Simulation summary

Compound & Space group & Method & Result \\
\hline
B1 cesium chloride & - & r²SCAN+rVV10 & lattice vibrational free energy at 50 K 13 meV atom⁻¹; lattice vibrational free energy at 100 K 3 meV atom⁻¹; lattice vibrational free energy at 200 K -33 meV atom⁻¹; lattice vibrational free energy at 298 K -81 meV atom⁻¹; lattice vibrational free energy at 600 K -272 meV atom⁻¹; lattice vibrational free energy at 1000 K -586 meV atom⁻¹ \\
Hg3BeS4 & I-42m, No. 121 & r²SCAN & electron Fröhlich parameter α_e 0.634; electron polaron binding energy 15 meV; m*_pol (electron) 0.12 m_0; Frohlich coupling strength for holes 1.38; hole polaron stabilization energy 32 meV; polaron-renormalized hole effective mass 0.79 m_0 \\
Li2La2Ge3 & Cmcm & r²SCAN & mean Bader atomic volume of lithium 3.6 Å^3; mean Bader atomic volume of lanthanum 24.3 Å^3; mean Bader atomic volume of germanium 32.2 Å^3 \\
LaCeMn2Sb2O2 & P4mm, No. 99 & r²SCAN shifted to the HSE06 gap & calculated absorption onset relative to the band gap 0.32 eV; E_onset (direct absorption, α = 10/μm) 2.22 eV; 589 nm absorption coefficient due to k-conserving transitions 2.4 per μm; theoretical maximum power conversion efficiency of a 0.5 μm thick solar cell from direct absorption 21.7 % \\
Sr9In4N & I4/m, No. 87 & r²SCAN & density 4.12 g/cm^3 \\
SrPtCu2 & Pmmn, No. 59 & r²SCAN & resistivity–mean free path product along the worst axis 41.6 ×10⁻¹⁶ Ω m² \\
Ga2BiSbO8 & Cmmm, No. 65 & r²SCAN+D4 & hole conductivity effective mass (directional harmonic mean) 1.388 m_0 \\
Zr2Ag3 & P4/nmm, No. 129 & r²SCAN & elastic modulus c11 147 GPa; elastic modulus c12 113 GPa; elastic modulus c13 94.3 GPa; elastic modulus c33 172 GPa; elastic modulus c44 63.4 GPa; elastic modulus c66 86.6 GPa \\
MgSc3S4 & I4/mmm, No. 139 & r²SCAN & Fermi-level DOS projected onto Sc 3d orbitals (per eV per Sc atom) 0.79; Fermi-level DOS projected onto S 3p orbitals (per eV per S atom) 0.043 \\
Sn4PSe3 & I4/mmm, No. 139 & r²SCAN+rVV10 & ΔE_f -0.30 eV/atom \\
Er2SiO4S & Cmce, No. 64 & r²SCAN & average electron effective mass 2.20 m_0 \\
MgMoN2 (0001) (P6_3/mmc)/RbBr (100) (Fm-3m) junction & - & r²SCAN+rVV10 & interface separation energy 0.43 J/m^2; d_min (film–substrate) 2.59 Å; dipole-induced potential shift at the interface 2.31 eV \\